Calculated properties

| compound | space group | theory | formation energy per atom [eV/atom] |
|---|---|---|---|
| SrNiAlSi2 | I-4m2, No. 119 | r2SCAN | -0.47 |
| MnFe6Ga6 | Immm | r2SCAN | -0.15 |